{"formula": "As₄Ba₂Pd₃Rh", "sg": "P4̄m2, tetragonal", "xc": "r²SCAN", "spectral width of the indefinite-permittivity range [eV]": 0.03, "average interband contribution to Im(ε) in the 800–2500 nm range": 25}